We ran r2SCAN+rVV10 with HSE06 band edges on monoclinic SrGa₄O₇(110) with a hexagonal C(0001) overlayer (remark: this method failed a lab check: a barrier's change between two metals on one substrate) and found that its electron barrier is 1.77 eV and its hole barrier is 2.61 eV.